Calculated properties

Calculations on CaNiRhSi2 (I-4m2) with r2SCAN meta-GGA yield a resistivity times mean free path along worst axis of 14.6 ×10⁻¹⁶ Ω m².
With r²SCAN+rVV10, we obtain for MnSbTe4 (C2/m) a resistivity times mean free path along worst axis of 23.2 ×10⁻¹⁶ Ω m² and a spin polarisation of current of 33 %.
With r2SCAN meta-GGA, we obtain for Cu5AlSi2 (Pbam) a resistivity times mean free path along worst axis of 11.0 ×10⁻¹⁶ Ω m².
Calculations on La3Ni2 (C2/m) with r2SCAN meta-GGA yield a resistivity times mean free path along worst axis of 31.6 ×10⁻¹⁶ Ω m² and a spin polarisation of current of -4 %.
With r2SCAN meta-GGA, we obtain for SrPdAl4 (Cmcm) a resistivity times mean free path along worst axis of 30.1 ×10⁻¹⁶ Ω m².
With r2SCAN meta-GGA, we obtain for Tb2Cr2C3 (C2/m) a resistivity times mean free path along worst axis of 51.9 ×10⁻¹⁶ Ω m².
Calculations on La2RhCu2 (C2/m) with r2SCAN meta-GGA yield a resistivity times mean free path along worst axis of 28.0 ×10⁻¹⁶ Ω m².
With r2SCAN meta-GGA, we obtain for Ag4Zn2F9 (C2/c) a resistivity times mean free path along worst axis of 329 ×10⁻¹⁶ Ω m² and a spin polarisation of current of -100 %.
Calculations on Y2RuGa3 (R-3m) with r2SCAN meta-GGA yield a resistivity times mean free path along worst axis of 16.5 ×10⁻¹⁶ Ω m².
With r2SCAN meta-GGA, we obtain for Nb10Si6B (P-31m) a resistivity times mean free path along worst axis of 22.0 ×10⁻¹⁶ Ω m².
Calculations on La3Mg2Au3Al (Amm2) with r2SCAN meta-GGA yield a resistivity times mean free path along worst axis of 32.5 ×10⁻¹⁶ Ω m².
Calculations on Ca2Mg3Pt2Sn (Cm) with r2SCAN meta-GGA yield a resistivity times mean free path along worst axis of 50.7 ×10⁻¹⁶ Ω m².
Calculations on V4Mo4Cr (I4/mmm) with r2SCAN meta-GGA yield a resistivity times mean free path along worst axis of 9.24 ×10⁻¹⁶ Ω m² and a spin polarisation of current of 3 %.
With r2SCAN meta-GGA, we obtain for Sr4AlSn8 (Pmm2) a resistivity times mean free path along worst axis of 133 ×10⁻¹⁶ Ω m².
With r2SCAN meta-GGA, we obtain for La7Pt2Ge2 (Imm2) a resistivity times mean free path along worst axis of 55.3 ×10⁻¹⁶ Ω m² and a spin polarisation of current of 44 %.
Calculations on Hf4AsTe5 (C2/m) with r²SCAN+rVV10 yield a resistivity times mean free path along worst axis of 140 ×10⁻¹⁶ Ω m².
Calculations on CuPtTaO6 (P4_2nm) with r²SCAN+U yield a resistivity times mean free path along worst axis of 879 ×10⁻¹⁶ Ω m² and a spin polarisation of current of -100 %.
With r²SCAN+rVV10, we obtain for TlGeVTe3 (P2_1/m) a resistivity times mean free path along worst axis of 960 ×10⁻¹⁶ Ω m² and a spin polarisation of current of 82 %.
Calculations on Ca2Ag4InAl3 (P-4m2) with r2SCAN meta-GGA yield a resistivity times mean free path along worst axis of 24.0 ×10⁻¹⁶ Ω m².
Calculations on Ti5W (P-62m) with r2SCAN meta-GGA yield a resistivity times mean free path along worst axis of 13.1 ×10⁻¹⁶ Ω m² and a spin polarisation of current of 19 %.
Calculations on LaAu4Sn6 (I-42m) with r2SCAN meta-GGA yield a resistivity times mean free path along worst axis of 31.7 ×10⁻¹⁶ Ω m².
Calculations on Y3Rh4B4C3 (I4/mmm) with r2SCAN meta-GGA yield a resistivity times mean free path along worst axis of 26.7 ×10⁻¹⁶ Ω m².
With r2SCAN meta-GGA, we obtain for TaMnRuAl (P4mm) a resistivity times mean free path along worst axis of 71.0 ×10⁻¹⁶ Ω m².
Calculations on Mg2Pd3Sb2 (R3m) with r2SCAN meta-GGA yield a resistivity times mean free path along worst axis of 14.0 ×10⁻¹⁶ Ω m².